{"formula": "Ti3Ta2Al11", "sg": "P4mm", "xc": "GGA-PBE", "cell volume V (Z = 1) [Å³]": 255.5}
{"formula": "monoclinic Ga1 In1 La3 Pt3 Sn1", "sg": "Pm", "xc": "r²SCAN", "cell volume V [Å³]": 208.7, "number of atoms in the cell": 9}
{"formula": "α-magnesium orthosilicate", "xc": "r²SCAN", "cell volume [Å³]": 289.2, "number of formula units Z": 4}
{"formula": "orthorhombic Al1 C3 Y3", "sg": "Pmma", "xc": "r²SCAN+rVV10", "volume of the conventional unit cell (14 atoms) [Å³]": 249.6}
{"formula": "Hg2STe", "sg": "I-42d", "xc": "GGA-PBEsol", "cell volume [Å³]": 475.8, "number of formula units Z": 4}
{"formula": "monoclinic Ir2 La4 Rh1", "sg": "C2/m", "xc": "r²SCAN", "volume of the conventional unit cell (Z = 2) [Å³]": 400.8}
{"formula": "rhombohedral Ba3 Ni1 O4", "sg": "R-3c", "xc": "GGA-PBEsol", "unit cell volume (hexagonal axes) [Å³]": 855.2, "number of atoms in the cell": 48, "volume per atom [Å³]": 17.82}
{"formula": "rhombohedral antimony telluride", "sg": "R-3m", "xc": "DFT-LDA", "volume of the conventional unit cell (hexagonal axes, Z = 3) [Å³]": 464.6}
{"formula": "rhombohedral Au1 Cu1 O2", "sg": "R-3m", "xc": "r²SCAN", "conventional cell volume (hexagonal axes, 12 atoms) [Å³]": 170.3}
{"formula": "CaMg3", "sg": "Fm-3m", "xc": "PET-OMAD-S (machine-learned potential)", "volume of the conventional unit cell [Å³]": 404.6, "number of atoms in the cell": 16, "volume per atom [Å³]": 25.29}
{"formula": "tetragonal Al2 Pt1 Rh1", "sg": "P4/mmm", "xc": "PET-MAD-S 1.6 (machine-learned potential)", "unit cell volume (4 atoms) [Å³]": 55.51, "volume per atom [Å³]": 13.88}
{"formula": "hexagonal Fe9 Lu2 Ni3 Sb7", "sg": "P-6", "xc": "GGA-PBE", "unit cell volume [Å³]": 353.9, "number of atoms in the cell": 21}
{"formula": "triclinic C2H14F4N2O2V", "sg": "P-1", "xc": "r²SCAN+U+rVV10", "unit cell volume [Å³]": 387.0, "number of atoms in the cell": 50}
{"formula": "trigonal C1 Ge3", "sg": "P3m1", "xc": "GGA-PBEsol", "volume of the conventional unit cell [Å³]": 67.83, "number of atoms in the cell": 4}
{"formula": "Sr2CuO3", "sg": "Immm", "xc": "GGA-PBE", "cell volume V [Å³]": 179.4, "number of formula units Z": 2}
{"formula": "monoclinic In1 S2", "sg": "C2/m", "xc": "optB86b-vdW", "unit cell volume (Z = 2) [Å³]": 130.7, "volume per atom [Å³]": 21.78}
{"formula": "trigonal C3 Ge1 Si3 Sn1", "sg": "P3m1", "xc": "rev-vdW-DF2", "unit cell volume [Å³]": 114.2, "number of atoms in the cell": 8}
{"formula": "monoclinic ordered Sn0.5Ge0.5Te", "sg": "Cm", "xc": "SevenNet-l3i5 (machine-learned potential)", "volume of the conventional unit cell [Å³]": 246.5, "number of atoms in the cell": 8}
{"formula": "trigonal Hg3 S2 Se1", "sg": "P3m1", "xc": "PW91", "cell volume [Å³]": 169.7, "number of formula units Z": 1, "volume per atom [Å³]": 28.29}
{"formula": "rocksalt lanthanum nitride", "sg": "Fm-3m", "xc": "PW91", "cell volume (Z = 4) [Å³]": 151.0}
{"formula": "α-manganese telluride", "sg": "P63/mmc", "xc": "MACE-MPA-0 (machine-learned potential)", "conventional cell volume (Z = 2) [Å³]": 95.69}
{"formula": "Ba2RhGa", "sg": "R3m", "xc": "r²SCAN+rVV10", "cell volume V (hexagonal axes) [Å³]": 435.5, "number of formula units Z": 3}
{"formula": "orthorhombic Cr1 Ge2 La1", "sg": "Cmcm", "xc": "GGA-PBEsol", "cell volume [Å³]": 331.6, "number of formula units Z": 4, "volume per atom [Å³]": 20.73}
{"formula": "hexagonal hafnium carbide", "sg": "P63/mmc", "xc": "DFT-LDA", "unit cell volume [Å³]": 56.88, "number of formula units Z": 2, "volume per atom [Å³]": 14.22}